DFT results

KCa$_2$ReN$_4$ [Pmn2$_1$] by r²SCAN => electric field gradient V$_{zz}$ at K 1.36 ×10²¹ V/m², η$_Q$(K) 0.86, absolute value of eQV_zz/h at the potassium nucleus 1.99 MHz, highest zero-field quadrupole resonance frequency of the K nuclei 1.11 MHz, electric field gradient V$_{zz}$ at Ca -3.30 ×10²¹ V/m², η$_Q$(Ca) 0.41
Tl$_2$Sr(SeO$_4$)$_2$ [R$\bar{3}$m] by r²SCAN => electric field gradient V$_{zz}$ at Tl -2.60 ×10²¹ V/m², η$_Q$(Tl) 0.00, electric field gradient V$_{zz}$ at Sr -8.59 ×10²¹ V/m², η$_Q$(Sr) 0.00, absolute value of eQV_zz/h at the strontium nucleus 63.3 MHz, highest zero-field quadrupole resonance frequency of the Sr nuclei 10.6 MHz
La$_8$Ir$_5$Ag [I$\bar{4}$] by r²SCAN => electric field gradient V$_{zz}$ at Ag -8.62 ×10²¹ V/m², η$_Q$(Ag) 0.00
MgP$_8$N$_{14}$ [Cmcm] by r²SCAN => electric field gradient V$_{zz}$ at Mg 2.07 ×10²¹ V/m², η$_Q$(Mg) 0.07, absolute value of eQV_zz/h at the magnesium nucleus 9.97 MHz, highest zero-field quadrupole resonance frequency of the Mg nuclei 2.99 MHz
LiAg2PSe4 [I-4] by r²SCAN => electric field gradient V$_{zz}$ at Li -0.047 ×10²¹ V/m², η$_Q$(Li) 0.00, absolute value of eQV_zz/h at the lithium nucleus 0.046 MHz, highest zero-field quadrupole resonance frequency of the Li nuclei 0.023 MHz, electric field gradient V$_{zz}$ at P -0.11 ×10²¹ V/m², η$_Q$(P) 0.00
Zr2NiRuBi2 [I-42d] by r²SCAN => electric field gradient V$_{zz}$ at Zr 3.62 ×10²¹ V/m², η$_Q$(Zr) 0.94, absolute value of eQV_zz/h at the zirconium nucleus 15.4 MHz, highest zero-field quadrupole resonance frequency of the Zr nuclei 4.12 MHz, electric field gradient V$_{zz}$ at Ni -0.27 ×10²¹ V/m², η$_Q$(Ni) 0.00
KAgFeCl$_5$ [C2/c] by r²SCAN+U+rVV10 => electric field gradient V$_{zz}$ at K 1.28 ×10²¹ V/m², η$_Q$(K) 0.99, absolute value of eQV_zz/h at the potassium nucleus 1.87 MHz, highest zero-field quadrupole resonance frequency of the K nuclei 1.08 MHz, electric field gradient V$_{zz}$ at Ag -14.5 ×10²¹ V/m², η$_Q$(Ag) 0.03
Ti$_2$TaZn$_3$ [P4/mmm] by r²SCAN => electric field gradient V$_{zz}$ at Ti 1.79 ×10²¹ V/m², η$_Q$(Ti) 0.00, absolute value of eQV_zz/h at the titanium nucleus 10.7 MHz, highest zero-field quadrupole resonance frequency of the Ti nuclei 2.30 MHz, electric field gradient V$_{zz}$ at Ta 20.6 ×10²¹ V/m², η$_Q$(Ta) 0.00
CsCuIBr$_6$ [P1] by r²SCAN+rVV10 => electric field gradient V$_{zz}$ at Cs -5.17 ×10²¹ V/m², η$_Q$(Cs) 0.40, absolute value of eQV_zz/h at the cesium nucleus 0.429 MHz, highest zero-field quadrupole resonance frequency of the Cs nuclei 0.090 MHz, electric field gradient V$_{zz}$ at Cu -11.5 ×10²¹ V/m², η$_Q$(Cu) 0.43
ZrFeCoGe$_2$ [I$\bar{4}$m2] by r²SCAN => electric field gradient V$_{zz}$ at Zr 0.27 ×10²¹ V/m², η$_Q$(Zr) 0.00, absolute value of eQV_zz/h at the zirconium nucleus 1.15 MHz, highest zero-field quadrupole resonance frequency of the Zr nuclei 0.345 MHz, electric field gradient V$_{zz}$ at Fe -0.80 ×10²¹ V/m², η$_Q$(Fe) 0.00
Li$_5$Fe$_3$Sn$_2$O$_{10}$ [P$\bar{1}$] by r²SCAN+U => electric field gradient V$_{zz}$ at Sn 4.74 ×10²¹ V/m², η$_Q$(Sn) 0.33
Cs$_6$CdCl$_8$ [Fm$\bar{3}$m] by r²SCAN+rVV10 => electric field gradient V$_{zz}$ at Cs 8.35 ×10²¹ V/m², η$_Q$(Cs) 0.65, absolute value of eQV_zz/h at the cesium nucleus 0.692 MHz, highest zero-field quadrupole resonance frequency of the Cs nuclei 0.142 MHz, electric field gradient V$_{zz}$ at Cd 0.00 ×10²¹ V/m²
YCo$_9$Si$_4$ [I4/mcm] by r²SCAN => electric field gradient V$_{zz}$ at Y 2.99 ×10²¹ V/m², η$_Q$(Y) 0.00, electric field gradient V$_{zz}$ at Si -2.09 ×10²¹ V/m², η$_Q$(Si) 0.76
La3SnO6 [Cmc21] by r²SCAN => electric field gradient V$_{zz}$ at Sn -7.78 ×10²¹ V/m², η$_Q$(Sn) 0.95
ZrTiPd$_{14}$ [P4/mmm] by r²SCAN => electric field gradient V$_{zz}$ at Zr -1.18 ×10²¹ V/m², η$_Q$(Zr) 0.00, absolute value of eQV_zz/h at the zirconium nucleus 5.01 MHz, highest zero-field quadrupole resonance frequency of the Zr nuclei 1.50 MHz, electric field gradient V$_{zz}$ at Ti -1.38 ×10²¹ V/m², η$_Q$(Ti) 0.00
C$_{24}$H$_{24}$Cl$_2$N$_8$O$_4$Pt [P$\bar{1}$] by r²SCAN+rVV10 => electric field gradient V$_{zz}$ at Cl 2.03 ×10²¹ V/m², η$_Q$(Cl) 0.29, absolute value of eQV_zz/h at the chlorine nucleus 4.01 MHz, highest zero-field quadrupole resonance frequency of the Cl nuclei 2.03 MHz
Sr$_2$LaCu$_2$GaO$_7$ [Ima2] by r²SCAN => electric field gradient V$_{zz}$ at Sr -3.28 ×10²¹ V/m², η$_Q$(Sr) 0.77, absolute value of eQV_zz/h at the strontium nucleus 24.2 MHz, highest zero-field quadrupole resonance frequency of the Sr nuclei 3.83 MHz, electric field gradient V$_{zz}$ at La -12.1 ×10²¹ V/m², η$_Q$(La) 0.16
Ga2ZrI4Br2 [C2/m] by r²SCAN+rVV10 => electric field gradient V$_{zz}$ at Ga 2.82 ×10²¹ V/m², η$_Q$(Ga) 0.40, absolute value of eQV_zz/h at the gallium nucleus 11.7 MHz, highest zero-field quadrupole resonance frequency of the Ga nuclei 5.99 MHz, electric field gradient V$_{zz}$ at Zr -4.42 ×10²¹ V/m², η$_Q$(Zr) 0.18
MgNiCu [Imma] by r²SCAN => electric field gradient V$_{zz}$ at Mg -0.38 ×10²¹ V/m², η$_Q$(Mg) 0.97, absolute value of eQV_zz/h at the magnesium nucleus 1.85 MHz, highest zero-field quadrupole resonance frequency of the Mg nuclei 0.492 MHz, electric field gradient V$_{zz}$ at Ni -4.76 ×10²¹ V/m², η$_Q$(Ni) 0.05
Cs$_2$BiBr$_5$ [Pnma] by r²SCAN+rVV10 => electric field gradient V$_{zz}$ at Cs 3.55 ×10²¹ V/m², η$_Q$(Cs) 0.87, absolute value of eQV_zz/h at the cesium nucleus 0.294 MHz, highest zero-field quadrupole resonance frequency of the Cs nuclei 0.058 MHz, electric field gradient V$_{zz}$ at Bi 18.4 ×10²¹ V/m², η$_Q$(Bi) 0.28
Rb2KAu3As2 [R-3m] by r²SCAN+rVV10 => electric field gradient V$_{zz}$ at Rb 2.07 ×10²¹ V/m², η$_Q$(Rb) 0.00, absolute value of eQV_zz/h at the rubidium nucleus 6.69 MHz, highest zero-field quadrupole resonance frequency of the Rb nuclei 3.34 MHz, electric field gradient V$_{zz}$ at K -1.22 ×10²¹ V/m², η$_Q$(K) 0.00
CaYNi$_2$ [Amm2] by r²SCAN => electric field gradient V$_{zz}$ at Ca 0.96 ×10²¹ V/m², η$_Q$(Ca) 0.02, absolute value of eQV_zz/h at the calcium nucleus 0.943 MHz, highest zero-field quadrupole resonance frequency of the Ca nuclei 0.202 MHz, electric field gradient V$_{zz}$ at Y -5.06 ×10²¹ V/m², η$_Q$(Y) 0.50
Sn$_6$SiO$_8$ [F$\bar{4}$3m] by r²SCAN => electric field gradient V$_{zz}$ at Sn -30.5 ×10²¹ V/m², η$_Q$(Sn) 0.75, electric field gradient V$_{zz}$ at Si 0.00 ×10²¹ V/m²
Lu(SeO3)Cl [Pnma] by r²SCAN => electric field gradient V$_{zz}$ at Cl 6.37 ×10²¹ V/m², η$_Q$(Cl) 0.29, absolute value of eQV_zz/h at the chlorine nucleus 12.6 MHz, highest zero-field quadrupole resonance frequency of the Cl nuclei 6.38 MHz
Ba$_2$Zn$_2$(PO$_4$)$_2$(TeO$_3$) [P2$_1$/c] by r²SCAN => electric field gradient V$_{zz}$ at Te -51.2 ×10²¹ V/m², η$_Q$(Te) 0.37
Ca$_2$Ag$_3$Au$_2$ [C2/m] by r²SCAN => electric field gradient V$_{zz}$ at Ca -1.03 ×10²¹ V/m², η$_Q$(Ca) 0.87, absolute value of eQV_zz/h at the calcium nucleus 1.01 MHz, highest zero-field quadrupole resonance frequency of the Ca nuclei 0.200 MHz
CdS$_2$O$_7$ [P2$_1$/c] by r²SCAN => electric field gradient V$_{zz}$ at Cd 1.24 ×10²¹ V/m², η$_Q$(Cd) 0.93
V$_6$CrFe [Cmmm] by r²SCAN => electric field gradient V$_{zz}$ at Cr 3.50 ×10²¹ V/m², η$_Q$(Cr) 0.07, absolute value of eQV_zz/h at the chromium nucleus 12.7 MHz, highest zero-field quadrupole resonance frequency of the Cr nuclei 6.35 MHz, electric field gradient V$_{zz}$ at Fe 0.84 ×10²¹ V/m², η$_Q$(Fe) 0.73
Ra$_2$GdNpO$_6$ [Fm$\bar{3}$m] by r²SCAN+U => electric field gradient V$_{zz}$ at O 0.72 ×10²¹ V/m², η$_Q$(O) 0.80, absolute value of eQV_zz/h at the oxygen nucleus 0.444 MHz, highest zero-field quadrupole resonance frequency of the O nuclei 0.121 MHz
SrAu$_4$Si [Cmcm] by r²SCAN => electric field gradient V$_{zz}$ at Sr -0.77 ×10²¹ V/m², η$_Q$(Sr) 0.45, absolute value of eQV_zz/h at the strontium nucleus 5.67 MHz, highest zero-field quadrupole resonance frequency of the Sr nuclei 0.930 MHz
CaPdSi [Imm2] by r²SCAN => electric field gradient V$_{zz}$ at Pd 10.2 ×10²¹ V/m², η$_Q$(Pd) 0.05, absolute value of eQV_zz/h at the palladium nucleus 163 MHz, highest zero-field quadrupole resonance frequency of the Pd nuclei 48.9 MHz, electric field gradient V$_{zz}$ at Si 1.70 ×10²¹ V/m², η$_Q$(Si) 0.05
CrMnGaC [R3m] by r²SCAN => electric field gradient V$_{zz}$ at Cr 1.53 ×10²¹ V/m², η$_Q$(Cr) 0.00, absolute value of eQV_zz/h at the chromium nucleus 5.56 MHz, highest zero-field quadrupole resonance frequency of the Cr nuclei 2.78 MHz, electric field gradient V$_{zz}$ at Mn 0.84 ×10²¹ V/m², η$_Q$(Mn) 0.00